First-principles data

Task: estimate the r2SCAN+rVV10 result for BaCa2Sb2 in P-3m1 (300 K).
Answer: frequency ω at which the normalized cumulative κ_L reaches 50% 47 1/cm and frequency ω at which the normalized cumulative κ_L reaches 90% 74 1/cm

Task: estimate the HSE06 result for GeAs4Se7 in P-3m1.
Answer: computed band gap 0.74 eV

Q: What does r2SCAN give for Cr2FeIr in Immm?
A: The real part of the dielectric function at 633 nm is 4.5 and the imaginary part of the relative permittivity at 633 nm is 31.

Q: What does r2SCAN give for NaGdRe4O16·4H2O in P-4n2?
A: The μ_0M is 0.18 T.